Simulation summary

| Formula | Space group | Functional | Remark | Total spin moment [μB/formula unit] |
|---|---|---|---|---|
| VSe5 | Cmcm | LDA | other calculations of this phase find no net moment | 0.97 |
| B2 Ru5 Sc2 W1 | P4/mbm, tetragonal | r2SCAN | - | 0.00 |